First-principles data

DFT-PBEsol gives tetragonal SrAg$_2$Ge$_2$ (I4/mmm) a unit cell volume (Z = 2) of 208.5 Å³. DFT (r2SCAN) predicts that tetragonal WCo$_2$Ni (P4/mmm) has a unit cell volume (4 atoms) of 45.50 Å³. hybrid DFT (HSE06) predicts that tetragonal Ag$_7$CuTa$_4$Nb$_4$O$_{24}$ (I4mm) has a unit cell volume of 998.4 Å³, a number of formula units Z of 2 and a volume per atom of 12.48 Å³. r2SCAN+rVV10 predicts that trigonal CoPtPd$_2$Si$_5$ (P3m1) has a unit cell volume (9 atoms) of 136.0 Å³. PBE+D3(BJ) gives PtSnS3Se (P3m1) a unit cell volume of 127.0 Å³ and a number of formula units Z of 1. PBEsol+D3(BJ) gives hexagonal dilithium disulfide (P6$_3$/mmc) a unit cell volume of 121.2 Å³ and a number of atoms in the cell of 8. MACE-MPA-0 (machine-learned potential) gives PbTiAlSnO6 (Pm) (remark: doubtful: it relaxed to a cell whose proportions differ from the given one's by over 8%) a unit cell volume (Z = 1) of 131.5 Å³. hybrid DFT (HSE06) gives tetragonal W$_3$Si$_2$ (P4/mbm) a unit cell volume (Z = 2) of 141.9 Å³. PET-MAD-S 1.6 (machine-learned potential) gives monoclinic GaAl$_6$NAs$_6$ (Cm) a unit cell volume of 576.8 Å³ and a number of atoms in the cell of 28. PBE+U predicts that ilmenite NiTiO3 (R-3) has a unit cell volume (hexagonal axes) of 314.4 Å³, a number of atoms in the cell of 30 and a volume per atom of 10.48 Å³. DFT (LDA) predicts that hexagonal Ta$_3$AlC$_2$ (P6$_3$/mmc) has a unit cell volume of 153.5 Å³ and a number of atoms in the cell of 12. DFT-PBE gives orthorhombic NbVN$_2$ (Pmm2) a unit cell volume of 39.32 Å³ and a number of atoms in the cell of 4. DFT (r2SCAN) gives orthorhombic Nb$_4$B (Pmc2$_1$) a unit cell volume of 615.6 Å³, a number of atoms in the cell of 40 and a volume per atom of 15.39 Å³. DFT (r2SCAN) gives hexagonal LaZnIn (P6$_3$mc) a unit cell volume of 154.7 Å³ and a number of formula units Z of 2. PET-OMAD-S (machine-learned potential) gives BaGe2 (P4332) a unit cell volume of 325.9 Å³, a number of formula units Z of 4 and a volume per atom of 27.15 Å³. rVV10 gives monoclinic SbOBr$_3$ (C2/m) a unit cell volume of 513.8 Å³ and a number of formula units Z of 4.